DFT results

At the r2SCAN + SOC level, p-type conduction in Na2Te (disodium telluride) (Fm-3m) shows a Seebeck coefficient at 300 K (doping 1e+18 per cm³) of 632 μV/K, a Seebeck coefficient at 300 K (doping 1e+19 per cm³) of 434 μV/K, a Seebeck coefficient at 300 K (doping 1e+20 per cm³) of 243 μV/K and a Seebeck coefficient at 300 K (doping 1e+21 per cm³) of 94 μV/K.